Calculated properties

Compound & Space group & Functional & Remark & Result \\
\hline
orthorhombic CuTiO$_3$ & Pnma & PET-OMat-S (machine-learned potential) & - & conventional cell volume (Z = 4) 204.9 Å³; volume per atom 10.24 Å³ \\
GdFeO3-type BiRhO$_3$ & - & r²SCAN+rVV10 & - & conventional cell volume (20 atoms) 241.0 Å³ \\
tetragonal YCuGa$_5$ & P4/mmm & r²SCAN & - & conventional cell volume 125.2 Å³; number of atoms in the cell 7; volume per atom 17.88 Å³ \\
ReO3-type AlF$_3$ & - & PBE & - & conventional cell volume (Z = 1) 48.87 Å³; volume per atom 12.22 Å³ \\
orthorhombic ordered W$_{0.5}$Mo$_{0.5}$N & Imm2 & SCAN & - & conventional cell volume (24 atoms) 241.5 Å³ \\
monoclinic ordered NiGe$_{0.125}$Si$_{0.875}$ & Pm & GFN1-xTB (tight binding) & doubtful: it relaxed to a cell whose proportions differ from the given one's by over 8% & conventional cell volume 222.0 Å³; number of atoms in the cell 16 \\
hexagonal CrSi$_2$ & - & PET-OMat-S (machine-learned potential) & - & conventional cell volume 106.9 Å³; number of atoms in the cell 9; volume per atom 11.87 Å³ \\
A-site-ordered perovskite CaCu$_3$Mn$_4$O$_{12}$ & - & PBE & - & conventional cell volume (40 atoms) 380.0 Å³ \\